Simulation summary

EAM (force field) gives Co3CuAl2 (space group P3m1) (remark: doubtful: it relaxed to a cell whose proportions differ from the given one's by over 8%) a conventional cell volume (Z = 1) of 77.45 Å³.

r2SCAN gives Ga4N2PAs (space group I-42m) a conventional cell volume (16 atoms) of 255.7 Å³.

r2SCAN gives MnFe (space group Pm-3m) a conventional cell volume (2 atoms) of 25.32 Å³ and a volume per atom of 12.66 Å³.

r2SCAN+rVV10 gives Pd2S3Br (space group C2/m) a conventional cell volume of 494.6 Å³ and a number of formula units Z of 4.

SevenNet-0 (machine-learned potential) gives CuGaSi2O6 (space group R32) a conventional cell volume (hexagonal axes, 30 atoms) of 264.0 Å³ and a volume per atom of 8.802 Å³.

PBE predicts that LaScO3 (space group P3m1) has a conventional cell volume of 71.02 Å³ and a number of atoms in the cell of 5.

PET-MAD-S 1.6 (machine-learned potential) gives Ti3Mo (space group Imma) (remark: doubtful: it relaxed to a cell whose proportions differ from the given one's by over 8%) a conventional cell volume of 265.6 Å³ and a number of atoms in the cell of 16.

r2SCAN gives rock-salt terbium mononitride a conventional cell volume (Z = 4) of 119.8 Å³.

r2SCANh gives Hg2SnSiP4 (space group I-4) a conventional cell volume of 368.8 Å³, a number of formula units Z of 2 and a volume per atom of 23.05 Å³.

HSEsol predicts that Ca8Y7Bi8MoSe32 (space group C2/m) has a conventional cell volume of 3130 Å³, a number of formula units Z of 2 and a volume per atom of 27.95 Å³.

r2SCAN predicts that NbMo5 (space group Cmmm) has a conventional cell volume of 191.8 Å³, a number of formula units Z of 2 and a volume per atom of 15.98 Å³.

r2SCAN predicts that CaCO3 (space group R3m) has a conventional cell volume (hexagonal axes, Z = 3) of 169.9 Å³.

r2SCAN+rVV10 gives CoNiAl2 (space group P4/mmm) a conventional cell volume of 45.74 Å³ and a number of atoms in the cell of 4.

r2SCAN predicts that Zn5OSe4 (space group I-4m2) has a conventional cell volume of 399.8 Å³ and a number of atoms in the cell of 20.

PBEsol gives AgCuCdSnSe3S (space group P1) a conventional cell volume of 197.0 Å³, a number of formula units Z of 1 and a volume per atom of 24.62 Å³.

PET-MAD-S 1.6 (machine-learned potential) predicts that titanium monosilicide (space group Cmmm) has a conventional cell volume of 58.08 Å³ and a number of formula units Z of 2.

BEEF-vdW gives ErIrSi3 (space group I4mm) a conventional cell volume (10 atoms) of 172.5 Å³ and a volume per atom of 17.25 Å³.

PBEsol predicts that Pb2Ti4O9F2 (space group C2/m) has a conventional cell volume (Z = 2) of 419.5 Å³.

r2SCAN predicts that Ba3LuRuIrO9 (space group P63mc) has a conventional cell volume (30 atoms) of 428.1 Å³.

r2SCAN predicts that yttrium sesquiselenide (space group Fddd) has a conventional cell volume (Z = 16) of 2328 Å³.

r2SCAN gives La2CoGa2 (space group C2/m) a conventional cell volume (Z = 4) of 457.6 Å³.

BLYP predicts that Zr4CO (space group P2/m) has a conventional cell volume (Z = 1) of 103.7 Å³ and a volume per atom of 17.28 Å³.

PBEsol gives WMo3N4 (space group C2/m) a conventional cell volume of 157.5 Å³ and a number of atoms in the cell of 16.

r2SCAN predicts that Pb3CdS2Te2 (space group C2/m) has a conventional cell volume (Z = 2) of 462.6 Å³ and a volume per atom of 28.91 Å³.

r2SCAN gives Mn4Ni2GeSi (space group P-4m2) a conventional cell volume of 99.92 Å³ and a number of formula units Z of 1.

r2SCAN gives Pd3Au3Ga2 (space group P-62m) a conventional cell volume of 126.5 Å³ and a number of formula units Z of 1.

HSE06 gives Y3MgZnGa (space group Cm) a conventional cell volume of 289.8 Å³ and a number of atoms in the cell of 12.

r2SCAN predicts that Li2Ca4Si4O13 (space group P-1) has a conventional cell volume (46 atoms) of 566.3 Å³.

r2SCAN+rVV10 predicts that Sn3SSe2 (space group C2/c) has a conventional cell volume of 620.9 Å³, a number of atoms in the cell of 24 and a volume per atom of 25.87 Å³.

r2SCAN predicts that Co5NiCu (space group R3m) has a conventional cell volume (hexagonal axes, 21 atoms) of 227.9 Å³.

PBE predicts that RbNi4Sn5 (space group P-6m2) has a conventional cell volume (10 atoms) of 222.7 Å³.

rVV10 gives GeSc2Te4 (space group R-3m) a conventional cell volume (hexagonal axes) of 632.5 Å³, a number of atoms in the cell of 21 and a volume per atom of 30.12 Å³.